Calculated properties

| Compound | Symmetry | System | Functional | Remark | Result |
|---|---|---|---|---|---|
| AlSiTe | No. 166 | - | HSE06 + spin-orbit coupling | - | intrinsic S$_{aa}$(900 K) -370 uV/K; thermoelectric power of the undoped crystal parallel to the c axis at 900 K 573 uV/K |
| ZnGaInO$_4$ | No. 10 | W$_{\mathrm{In}}$-F$_{\mathrm{O}}$ associate, ordered alloy structure | r2SCAN meta-GGA | F_O–W_In(+4) may not be converged | transition level ε(4+/3+) measured from the VBM 0.90 eV |
| NiCdRbCsF$_6$ | No. 216 | spin-unpolarized | MS0 | - | calculated band gap E$_g$ 0.00 eV |
| Sr2PuO5 | C2/c | - | HSE06 hybrid DFT | - | calculated direct band gap 2.78 eV |
| CuNi | No. 221 | - | r2SCAN meta-GGA | - | magnetic moment 0.12 Bohr magnetons per atom |
| Cr3Si-type HgTi$_3$ | - | - | HSE06 hybrid DFT | - | electronic density of states near the Fermi level (within about 0.2 eV) 0.276 states/eV per atom |
| TiPt | Pnma | - | r2SCAN meta-GGA | - | ⟨V$_{Bader}$⟩(Ti) 9.7 Å^3; ⟨V$_{Bader}$⟩(Pt) 22.6 Å^3 |
| C14H8Se2 | Pbca | - | HSE06+D3 | - | calculated direct band gap 3.433 eV; m$_h$* (harmonic average over directions) 1.731 m₀ |
| baddeleyite (ZrO$_2$) | - | Nb$_{\mathrm{Zr}}$-C$_{\mathrm{O}}$ associate | HSE06 hybrid DFT | the host may rearrange around C_O–Nb_Zr(+5); C_O–Nb_Zr(+5) may not be converged | metastable transition level ε(6+/5+) measured from the VBM 1.82 eV; metastable transition level ε(6+/5+) measured down from the CBM 3.39 eV; metastable transition level ε(5+/4+) measured from the VBM 2.43 eV; metastable transition level ε(5+/4+) measured down from the CBM 2.78 eV |
| V$_2$CoN$_3$ | No. 38 | - | DFT (PBEsol) | - | volume 8.4 Å^3/atom |
| tetragonal BaTiO$_3$(100)/IrP$_3$(100) junction | - | - | r2SCAN+rVV10 with HSE06 band edges | - | valence-band offset (film minus the substrate) -2.51 eV; conduction-band offset (film minus the substrate) 0.08 eV |
| Pt$_2$W | No. 63 | - | r2SCAN-L | doubtful: it includes the strain energy of another functional's geometry | formation enthalpy -0.28 eV atom⁻¹ |
| NbV3O4 | P4mm | - | HSE06 hybrid DFT | - | formation enthalpy -2.16 eV atom⁻¹ |
| AuCuTe$_4$ | No. 13 | - | r2SCAN+rVV10 | metallic, and in good metals electrons carry most of the heat | B/G 1.55; speed of longitudinal sound waves 3.07 km/s; transverse sound velocity 1.81 km/s; mean acoustic wave velocity 2.00 km/s; Debye characteristic temperature 199 K; κ$_{min}$ 0.42 W m-1 K-1 |
| La2Zn2Sn | Immm | - | r2SCAN+rVV10+SOC | - | calculated band gap E$_g$ 0.00 eV |
| PtNbGe | No. 62 | - | r2SCAN meta-GGA | - | shear elastic modulus 57 GPa; modulus of elasticity 157 GPa |
| ordered Ti$_2$Ge$_{0.5}$Si$_{0.5}$ | No. 124 | - | r2SCAN meta-GGA | - | shear elastic modulus 105 GPa; modulus of elasticity 253 GPa; negative ratio of transverse to axial strain 0.21; density 5.12 g/cc; bulk modulus 144 GPa; universal anisotropy factor A$_U$ 0.18 |
| Y$_4$SiCSb | No. 63 | - | r2SCAN meta-GGA | - | ħω_p (intraband, unscreened) 2.42 eV; energy of the lowest-lying plasmon 14.36 eV; total solar absorptance of an opaque surface 58 %; T$_{vis}$ of a 10 nm film 34 %; hyperbolic window width 0.00 eV; ⟨ε$_2$^inter⟩ (800–2500 nm) 15 |
| Ir$_4$ZrLa$_2$Ge$_3$ | No. 115 | - | r2SCAN meta-GGA | - | La 5d partial density of states at the Fermi level per eV per La atom 0.48; La 4f partial density of states at the Fermi level per eV per La atom 0.078; Zr 4d partial density of states at the Fermi level per eV per Zr atom 0.58; Ir 5d partial density of states at the Fermi level per eV per Ir atom 0.27; Ge 4s partial density of states at the Fermi level per eV per Ge atom 0.029; Ge 4p partial density of states at the Fermi level per eV per Ge atom 0.28 |
| Y6NiTe5 | C2/m | - | HSE06 hybrid DFT | - | calculated E$_g$ (with SOC) 0.00 eV |
| CaMn4Al8 | I4/mmm | (110) surface, ending in 2 Al over 2 Al and 2 Mn | r2SCAN meta-GGA | - | E$_{vac}$ − E$_F$ 4.15 eV |
| NpFr$_4$O$_5$ | No. 79 | - | r2SCAN+rVV10 | - | energy above the ground-state hull 0.0 meV per atom; density 8.11 g/cc; E$_{form}$ (SOC) -2.280 eV atom⁻¹ |
| Zn$_2$SnO$_4$(101) [spinel (111)]/SiC(111)A (F$\bar{4}$3m) interface, coincidence cell 4 | - | - | r2SCAN+rVV10 | - | separation work 5.15 J/m2; minimum distance across the interface d$_{min}$ 1.71 Å |
| Ta$_2$SrTl$_2$O$_7$ | No. 12 | - | r2SCAN + spin-orbit coupling | - | VB spin splitting 0.00 meV; coefficient α of the SOC-induced valence-band spin splitting 0.00 eV Å; conduction-band spin splitting 0.00 meV; spin-splitting coefficient α for conduction electrons 0.00 eV Å |